{"compound": "Sc6Ga2CO", "space_group": "P4/mmm, tetragonal", "method": "DFT-r2SCAN", "real part ε1 of the complex permittivity for 633 nm light": 7.7, "imaginary permittivity ε″ at 633 nm": 22}